r2SCAN+rVV10 gives Ga₂In₂ZnAs₄Te in No. 1 a net moment of 0.00 μB per formula unit.
DFT-PBEsol predicts that TiLiTl₂Cl₆ in No. 164 (remark: another spin order may be lower) has a net moment of 1.0 μB per formula unit.
DFT-r2SCAN predicts that Au₅La₂Ge₃ in No. 99 has a net moment of 0.00 μB per formula unit.
r2SCAN+rVV10 gives vacancy-ordered double perovskite HfCs₂Br₆ in No. 225 a net moment of 0.00 μB per formula unit.
DFT-r2SCAN gives Zn₄FeHf₅ in No. 123 a net moment of 0.52 μB per formula unit.
DFT-r2SCAN predicts that NiPt₅ in No. 123 (remark: doubtful) has a net moment of 3.05 μB per formula unit.
DFT-r2SCAN predicts that LuPd3B in Pm-3m has a net moment of 0.00 μB per formula unit.
TPSS predicts that SnRu₂SrO₆ in No. 225 (remark: another spin order may be lower) has a net moment of 3.67 μB per formula unit.
DFT-r2SCAN gives Lu₄O₅ in No. 9 a net moment of 0.00 μB per formula unit.
MS1 gives epsilon-Mn₄N a net moment of 13.91 μB per formula unit.
r2SCAN+U predicts that RhNiLi₂O₄ in No. 10 has a net moment of 1.00 μB per formula unit.
r2SCAN+rVV10 gives HgZn2Te3 in Cc a net moment of 0.00 μB per formula unit.
DFT-r2SCAN predicts that Co₅La₁₂Sb in No. 71 has a net moment of 0.00 μB per formula unit.
PBE+D3(BJ) predicts that Ti₂Cl₃Br₃ in No. 146 (remark: another spin order may be lower) has a net moment of 2.0 μB per formula unit.
DFT-r2SCAN predicts that Sc2Pt in Pnma has a net moment of 0.00 μB per formula unit.
DFT-r2SCAN gives Nb₂Bi₂PbO₉ in No. 36 a net moment of 0.00 μB per formula unit.
DFT-HSE06 predicts that L12 Ni₃Pt in No. 221 has a net moment of 2.84 μB per formula unit.
DFT-PBE gives Bi₂BrCl₅ in No. 11 a net moment of 0.00 μB per formula unit.
OFR2 predicts that CuMnSr₄O₆ in No. 12 (remark: another spin order may be lower) has a net moment of 4.00 μB per formula unit.
DFT-r2SCAN predicts that Hf₂ThO₆ in No. 12 has a net moment of 0.00 μB per formula unit.
r2SCAN+rVV10 predicts that Bi₂CdIr₂La in No. 115 has a net moment of 0.00 μB per formula unit.
DFT-PBEsol predicts that Fe₂Tl₇O₂Cl₈ in No. 139 has a net moment of 0.00 μB per formula unit.
DFT-PBEsol predicts that SnMn₃ in No. 225 (remark: not the ground state) has a net moment of 6.98 μB per formula unit.
DFT-r2SCAN predicts that NbBa₂O₄ in No. 139 has a net moment of 0.00 μB per formula unit.
DFT-HSE06 gives Al₂Ca₂O₅ in No. 46 a net moment of 0.00 μB per formula unit.
DFT-r2SCAN predicts that CoRh in No. 166 (remark: another spin order may be lower) has a net moment of 2.83 μB per formula unit.
DFT-r2SCAN gives SnTlLi₇ in No. 74 a net moment of 0.34 μB per formula unit.
DFT-PBEsol gives L12 ZrPt3 in Pm-3m a net moment of 0.00 μB per formula unit.
DFT (LDA) predicts that CuFeSeTe in Pmm2 has a net moment of 0.00 μB per formula unit.
r2SCAN+rVV10 predicts that Ta₂ScNSe₅ in No. 2 has a net moment of 0.00 μB per formula unit.
r2SCAN+rVV10 predicts that Sc₂PbS₄ in No. 62 has a net moment of 0.00 μB per formula unit.
DFT-r2SCAN predicts that GaCo₂Ge₂ in No. 164 has a net moment of 0.00 μB per formula unit.